DFT results

- triclinic In2P2S2Te3Se3 (P1): SCAN+rVV10 calculated VBM–CBM gap 1.23 eV
- triclinic Rb2In2(Te4O10)(TeO3)2 (P-1), at the r2SCAN geometry: r²SCANh calculated VBM–CBM gap 4.22 eV
- Ca2SnN2 (C2/m): MS0 calculated VBM–CBM gap 0.00 eV
- trigonal TiSn2Pt2Se10 (P3m1), ε_[1-100] = -1.2%, uniaxial: r²SCAN+rVV10 calculated VBM–CBM gap 0.00 eV
- CdSi0.65Sn0.35As2 (I-42d), random solid solution: DFT-HSE06 calculated VBM–CBM gap 1.03 eV
- rhombohedral Ca3Bi2Te6 (R-3m): DFT-HSE06 calculated VBM–CBM gap 1.35 eV
- tetragonal Si2C (disilicon carbide) (I-4m2): DFT-PBEsol calculated VBM–CBM gap 0.00 eV
- LuCu4Sc3O4Se4 (P4mm): DFT-HSE06 calculated VBM–CBM gap 2.30 eV